{"compound": "Pb2Se2VO8Cl", "space_group": "P2_1, #4", "method": "PET-OMat-S (machine-learned potential)", "volume of the unit cell [Å³]": 464.7, "number of formula units Z": 2, "volume per atom [Å³]": 16.60}
{"compound": "Y5La2", "space_group": "C2/c, #15", "method": "r2SCAN meta-GGA", "volume of the unit cell (Z = 4) [Å³]": 985.9}
{"compound": "Ag2InO4", "space_group": "I41/a", "method": "r2SCAN meta-GGA", "volume of the unit cell (Z = 4) [Å³]": 335.6}
{"compound": "AgICl6", "space_group": "Fm-3m", "method": "SCAN", "volume of the unit cell (32 atoms) [Å³]": 1075}
{"compound": "In", "space_group": "I-43d", "method": "rSCAN", "volume of the unit cell [Å³]": 318.9, "number of atoms in the cell": 12, "volume per atom [Å³]": 26.58}
{"compound": "Zn2STe", "space_group": "P3m1, #156", "method": "Stillinger-Weber (force field)", "volume of the unit cell (4 atoms) [Å³]": 97.12, "volume per atom [Å³]": 24.28}
{"compound": "InAl3N2As2", "space_group": "R3m", "method": "r2SCAN meta-GGA", "volume of the unit cell (hexagonal axes) [Å³]": 418.6, "number of formula units Z": 3, "volume per atom [Å³]": 17.44}
{"compound": "V2ThO7", "space_group": "R-3m, #166", "method": "r2SCAN+U", "volume of the unit cell (hexagonal axes) [Å³]": 689.7, "number of formula units Z": 3}
{"compound": "Ir3O4", "space_group": "Fd-3m, #227", "method": "GGA-PBE", "volume of the unit cell [Å³]": 695.0, "number of formula units Z": 8}
{"compound": "Au2RbAsS4", "space_group": "I222, #23", "method": "PET-OMAD-S+D3(BJ) (machine-learned potential)", "remark": "doubtful: it relaxed to a cell whose proportions differ from the given one's by over 8%", "volume of the unit cell (16 atoms) [Å³]": 380.4}
{"compound": "C7H9ClN4O4S", "space_group": "P-1", "method": "r2SCAN+rVV10", "volume of the unit cell (Z = 2) [Å³]": 522.6}
{"compound": "NbPt2", "space_group": "Immm", "method": "HSEsol", "volume of the unit cell (Z = 2) [Å³]": 91.90}
{"compound": "Ca26ZrC27Se9", "space_group": "P-6m2", "method": "B3LYP", "volume of the unit cell (63 atoms) [Å³]": 1220}
{"compound": "Al2N", "space_group": "Pm, #6", "method": "r2SCAN meta-GGA", "volume of the unit cell (Z = 26) [Å³]": 976.6, "volume per atom [Å³]": 12.52}
{"compound": "Ir5Cr", "space_group": "Cmmm, #65", "method": "HSE06 hybrid DFT", "volume of the unit cell (Z = 2) [Å³]": 166.4, "volume per atom [Å³]": 13.87}
{"compound": "simple cubic Bi", "method": "rSCAN", "volume of the unit cell (1 atom) [Å³]": 34.79, "volume per atom [Å³]": 34.79}
{"compound": "MnLiH2F6", "space_group": "P-1, #2", "method": "r2SCAN+rVV10", "volume of the unit cell [Å³]": 93.30, "number of formula units Z": 1}
{"compound": "β′-ZnAg", "space_group": "Pm-3m", "method": "PET-MAD-S 1.6 (machine-learned potential)", "volume of the unit cell [Å³]": 31.13, "number of formula units Z": 1}
{"compound": "CrNiTlS3", "space_group": "P2_1/m, #11", "method": "r2SCAN meta-GGA", "volume of the unit cell [Å³]": 247.6, "number of formula units Z": 2}
{"compound": "InGaAl2O6", "space_group": "R3", "method": "GGA-PBE", "volume of the unit cell (hexagonal axes) [Å³]": 303.4, "number of formula units Z": 3}
{"compound": "BaAg2CuF8", "space_group": "I-4", "method": "GGA-PBEsol", "volume of the unit cell [Å³]": 329.5, "number of formula units Z": 2}
{"compound": "P8Cl", "space_group": "C2/m", "method": "r2SCAN+rVV10", "volume of the unit cell [Å³]": 757.4, "number of formula units Z": 4}
{"compound": "CrV2NbN4", "space_group": "Cmmm, #65", "method": "GGA-PBEsol", "volume of the unit cell (16 atoms) [Å³]": 144.4, "volume per atom [Å³]": 9.026}
{"compound": "AuTiZr2", "space_group": "P4/mmm, #123", "method": "PET-OMAD-S (machine-learned potential)", "volume of the unit cell (Z = 1) [Å³]": 77.44}